Sc2S1.9Se1.1 in Fddd, disordered solid solution
functional: HSE06
computed band gap with spin-orbit coupling: 1.63 eV
computed least direct gap: 1.75 eV
computed gap bowing: 0.32 eV
bowing with spin-orbit coupling: 0.38 eV

SrScSi4N7 in P63mc, at 300 K
functional: r2SCAN
cubic forces at classical thermal displacements percent of harmonic: 12
four phonon percent of heat carrying phonons scattering: 9
tunnelling percent of conductivity: 3

InCu2SeS2 in Cc
functional: r2SCAN
phonon-limited resistivity at 300 K along the best direction in r2SCAN: 28.71 μΩ cm

ZnSr2Ge3 in P6_3/mmc
functional: r2SCAN
states at the Fermi level: 0.093 per eV per atom